DFT results

CoTa2O6 (cobalt(II) tantalate) (No. 60) by r2SCAN+U => unit cell volume (36 atoms) 411.1 Å³